DFT results

With DFT-PBE, we obtain for D022 TiAl3 (at 3 GPa) a lowest zone-center optical phonon frequency (negative if imaginary) of 202.4 cm-1.
Calculations on Rb2KTlCl4 in #160 with DFT-r2SCAN yield a high-frequency dielectric constant of 3.08.
Calculations on LiNiCuSn in #216 with DFT-r2SCAN yield a magnetic moment per atom of 0.00 μB per atom.
With DFT-r2SCAN, we obtain for Mo2Ni3Si in #194 (remark: the magnetic order is undecided) a magnetic moment per atom of 0.24 μB per atom.
With HSEsol, we obtain for NaGeCl3 in P63 a cell volume per atom of 27.6 Å³/atom.
With r2SCAN+U, we obtain for SrCoGe2O6 in C2/m a cell volume per atom of 13.0 Å³/atom.
With DFT-r2SCAN, we obtain for Mo2Tc3Ag3Zn4 in #123 a formation energy from the elements of 0.08 eV/atom.
With DFT-PBEsol, we obtain for TiReTc in #164 (wavelength: 633, thickness: 10) a smallest principal plasma frequency ħω_p of 5.03 eV, a median-to-maximum ratio of the plasma frequencies along the three principal axes of 0.93, a 633 nm reflectivity of 63 %, a Q_LSP (−ε′/ε″) at 633 nm of 0.00, a L* value of 83 and a CIE a* of 1.